First-principles data

With DFT (r2SCAN), we obtain for the (1 1 0) face of Ge2STe in P21/m (film 6.6 angstroms in thickness) a surface energy σ of 0.15 J m⁻².
Calculations on the (0 0 1) face of Y2Sb in Pnma (film 14.4 angstroms in thickness) with DFT-PBEsol yield a surface energy σ of 1.04 J m⁻².
With DFT (r2SCAN), we obtain for the (301) surface of Ni8Ir in I4/mmm (ending in Ni8Ir over Ni8Ir) a surface energy σ of 2.12 J m⁻².
With DFT (r2SCAN), we obtain for the (10-13) face of TaHf2B6 in P6/mmm a surface energy σ of 2.52 J m⁻².
Calculations on the (0 1 0) face of Au4Sr3Sb2 in C2/m (top layer Au4Sr3Sb2, then Au4Sr3Sb2) with r2SCAN+rVV10 yield a surface energy σ of 0.97 J m⁻².
Calculations on the (1 0 0) face of HgCd2S3 in Cmc21 (film 12.4 angstroms in thickness) with PET-OMAD-S (machine-learned potential) yield a surface energy σ of 0.36 J m⁻².
Calculations on the (1 0 0) face of SnIr2SrSb in P4/nmm (film 6.6 angstroms in thickness) with hybrid DFT (HSE06) (remark: doubtful: it includes the strain energy of another functional's geometry) yield a surface energy σ of 0.98 J m⁻².
Calculations on the (100) surface of Ba2HfSe4 in I4/mmm (12.8 Å film) with DFT-PBEsol yield a surface energy σ of 0.42 J m⁻².
With DFT (r2SCAN), we obtain for the (1 1 2) face of Mo2TaSi6 in I4/mmm a surface energy σ of 2.43 J m⁻².
Calculations on the (010) surface of InSb2Se in P-1 (14.0 Å film) with DFT-PBEsol yield a surface energy σ of 0.06 J m⁻².
Calculations on the (1 0 0) face of Hf4ON in P21/c with DFT (r2SCAN) yield a surface energy σ of 1.78 J m⁻².
Calculations on the (1 1 0) face of InZnPd2 in Fm-3m (film 6.7 angstroms in thickness) with r2SCAN+D3(BJ) yield a surface energy σ of 1.41 J m⁻².
Calculations on the (0 1 1) face of CaF2 in Pnma (top layer F, then F and Ca) with DFT (r2SCAN) yield a surface energy σ of 0.66 J m⁻². When CaF2 (phase not stated) is measured, the surface energy is 0.45 J/m² (78 K).
Calculations on the (1 0 1) face of TiZr2O6 in P42/mnm (film 8.5 angstroms in thickness) with rigid-ion Morse (force field) yield a surface energy σ of 2.65 J m⁻².
With r2SCAN+SOC, we obtain for the (11-20) face of ZnCd3S2Te2 in P3m1 (film 6.4 angstroms in thickness) (remark: doubtful: it includes the strain energy of another functional's geometry) a surface energy σ of 0.30 J m⁻².
With DFT (r2SCAN), we obtain for the (1 3 1) face of Ti3C2O in C2/m (top layer Ti3C2O, then Ti3C2O) a surface energy σ of 1.68 J m⁻².
With DFT (r2SCAN), we obtain for the (1 0 0) face of Nb3Ta5Na3K5O24 in P1 (remark: may be polar) a surface energy σ of 1.23 J m⁻².
With DFT (r2SCAN), we obtain for the (01-13) surface of AcHf2N3 in P-3m1 a surface energy σ of 1.18 J m⁻².
With DFT (r2SCAN), we obtain for the (0 0 1) face of Pb3SeTe2 in Immm (film 6.7 angstroms in thickness) a surface energy σ of 0.49 J m⁻².
Calculations on the (1 0 -2) face of C12As4N12BrF31 in P1 with r2SCAN+rVV10 yield a surface energy σ of 0.12 J m⁻².
Calculations on the (1 1 3) face of Ni2NdSrGe4 in Amm2 (nonmagnetic calculation) with DFT (r2SCAN) yield a surface energy σ of 1.03 J m⁻².
With r2SCAN+rVV10, we obtain for the (0 1 0) face of Sb4Se5S in P21 a surface energy σ of 0.20 J m⁻².
Calculations on the (1 1 0) face of Mn5SiB2 in I4/mcm with DFT (r2SCAN) yield a surface energy σ of 2.42 J m⁻².
Calculations on the (0 1 0) face of Sc3PTe in P21/m (film 3.9 angstroms in thickness) with DFT-PBEsol yield a surface energy σ of 1.18 J m⁻².
Calculations on the (1 1 1) face of AlPdLi2 in F-43m with DFT-PBEsol yield a surface energy σ of 0.89 J m⁻².
With r2SCAN+rVV10, we obtain for the (101) surface of TlSn2Br5 in I4/mcm a surface energy σ of 0.23 J m⁻².
With DFT (r2SCAN), we obtain for the (20-23) face of Ta5N6 in P63/mcm a surface energy σ of 2.31 J m⁻².
With hybrid DFT (HSE06), we obtain for the (1 1 0) face of Hf2ScCaN4 in Imma (film 11.4 angstroms in thickness) (remark: doubtful: it includes the strain energy of another functional's geometry) a surface energy σ of 1.21 J m⁻².
Calculations on the (1 0 0) face of Ga2Co3Mn3 in P-4m2 with DFT (r2SCAN) yield a surface energy σ of 2.02 J m⁻².
Calculations on the (1 1 0) face of Zn7Ag6 in I4/mmm with DFT-PBEsol yield a surface energy σ of 1.00 J m⁻².
Calculations on the (1 1 1) face of CoTa3B5 in Amm2 with DFT (r2SCAN) yield a surface energy σ of 2.72 J m⁻².
With r2SCAN+rVV10, we obtain for the (2 1 0) face of SnSr3Te4 in Pm-3m a surface energy σ of 0.55 J m⁻².